- monoclinic ordered CdS<sub>0.25</sub>Se<sub>0.5</sub>Te<sub>0.25</sub> (P2/m): PET-OMAD-S (machine-learned potential) unit-cell volume 183.3 Å³, number of atoms in the cell 8, volume per atom 22.91 Å³
- monoclinic ordered TiSi<sub>0.5</sub>Ge<sub>0.5</sub> (C2/m): LAK unit-cell volume (8 atoms) 124.4 Å³, volume per atom 15.55 Å³
- tetragonal LaScAs (P4/nmm): LDA unit-cell volume (Z = 2) 139.7 Å³
- trigonal InSiTe<sub>3</sub> (P-31m): r²SCAN+D3(BJ) unit-cell volume 312.7 Å³, number of atoms in the cell 10
- tetragonal Pd<sub>2</sub>PtAl<sub>3</sub> (P4/mmm): PET-OMat-S (machine-learned potential) unit-cell volume (6 atoms) 87.75 Å³, volume per atom 14.63 Å³
- YCuBC (P4/nmm): HSE06 unit-cell volume (8 atoms) 101.4 Å³, volume per atom 12.68 Å³
- cubic niobium monocarbide: PET-MAD-S 1.6 (machine-learned potential) unit-cell volume (8 atoms) 91.14 Å³
- K10N3Cl (P-6m2): PBEsol (remark: doubtful) unit-cell volume 497.3 Å³, number of formula units Z 1
- KRh2Ge2 (I4/mmm): r2SCAN unit-cell volume (Z = 2) 203.7 Å³
- orthorhombic Ga<sub>2</sub>AlSb<sub>2</sub>As (C222<sub>1</sub>): r2SCAN unit-cell volume 643.0 Å³, number of formula units Z 4
- wurtzite aluminum arsenide: GFN1-xTB (tight binding) unit-cell volume 86.75 Å³, number of formula units Z 2
- Ca2AlSn3Ge4 (Cm): PET-MAD-S 1.6 (machine-learned potential) (remark: doubtful: it relaxed to a cell whose proportions differ from the given one's by over 8%) unit-cell volume (20 atoms) 505.1 Å³